r2SCAN+rVV10 gives BaSr2Ir [Cmcm] an interlayer distance in the bulk crystal of 7.10 angstrom and a shortest interatomic distance between layers of 4.47 angstrom.